Calculations on RbY₅Po₈ (C2/m) with r2SCAN+rVV10 yield a calculated direct gap Eg,dir with spin-orbit coupling included of 0.41 eV.
Calculations on CsTlSe (P4/nmm) with r2SCAN+rVV10 yield a calculated direct gap Eg,dir with spin-orbit coupling included of 1.24 eV.
Calculations on Tl₂TeS₈ (P-1) with r2SCAN+rVV10 yield a calculated direct gap Eg,dir with spin-orbit coupling included of 1.47 eV.
Calculations on scandium tellurite (Pnma) with r²SCAN yield a calculated direct gap Eg,dir with spin-orbit coupling included of 3.69 eV.